DFT (PBEsol) run on WCoP₂ (P6₃/mmc) finished: unit-cell volume (Z = 2) = 102.7 Å³
DFT (PBEsol) run on Ti2VNi3 (R-3m) finished: unit cell volume (hexagonal axes) = 228.2 Å³, number of formula units Z = 3
r2SCAN+rVV10 run on ZnBa₃O₄ (R3̄c) finished: unit-cell volume (hexagonal axes) = 882.7 Å³, number of formula units Z = 6, volume per atom = 18.39 Å³
DFT (PBE) run on Au finished: cell volume = 71.56 Å³, number of atoms in the cell = 4